Computed values

HfTl2Se3 (space group P21/m); r²SCAN; r2SCAN gap without the coupling 0.76 eV
Li3AtCl2 (space group Imm2); r²SCAN; r2SCAN gap without the coupling 3.86 eV